First-principles data

With r2SCAN, we obtain for PbBeGeO4 (#8) a bulk modulus B0 of 82 GPa. With r2SCAN, we obtain for VSbSe4 (#12) an average spin moment per V atom including induced moments of 1.54 Bohr magnetons. With r2SCAN, we obtain for CaUMo4O16 (#13) an average Ca Bader charge of 1.68 e, an average U Bader charge of 3.14 e, an average Mo Bader charge of 2.82 e and an average O Bader charge of -1.01 e. With r2SCAN, we obtain for Cs4Rb2Zn2O5 (#12) an electron effective mass of 0.41 m_0. Calculations on Ag2HgSnSeS3 (Cm) with HSE06 yield a calculated lowest direct bandgap of 0.81 eV, a calculated fundamental gap including spin–orbit effects of 0.80 eV and a calculated spin-orbit-corrected direct band-gap energy of 0.80 eV. With SevenNet-0 (machine-learned potential), we obtain for the (110) face of Ti5In4Ga (#123) (8.3 Å film) an E_surf of 1.29 J/m². With r2SCAN, we obtain for TmAu2 (I4/mmm) a formation energy per atom of -0.97 eV per atom. Calculations on Ge4SiTe5 (R3m) with r2SCAN+rVV10 yield a density ρ of 5.96 g/cc, an energy relative to the most stable decomposition products of 86 meV/atom and an atomisation energy per atom of 3.34 eV per atom.